formula & symmetry & method & ε1 at 633 nm & absorptive part ε2 of the complex permittivity for 633 nm light \\
\hline
AuAsTe & P-1 & r²SCAN+rVV10 & 5.1 & 13 \\
Sr₃LaTe₄ & Cmmm, #65 & r²SCAN+rVV10 & 4.4 & 0.58 \\
Ti₂MoSn & P4/mmm, #123 & DFT-r2SCAN & 5.4 & 28 \\
ordered Zr₁.₅Ti₀.₅Cu & P4mm, #99 & DFT-r2SCAN & -1.2 & 24 \\
CaMgAuAl & Amm2, #38 & DFT-r2SCAN & -1.3 & 18 \\
Ba2Au3Ga4Al & P-4m2 & DFT-r2SCAN & -7.0 & 23 \\
RuPtAl₂ & Fm3̄m, #225 & DFT-r2SCAN & 1.0 & 15 \\
Sr₂PtAu & P4/mmm, #123 & DFT-r2SCAN & 0.53 & 15 \\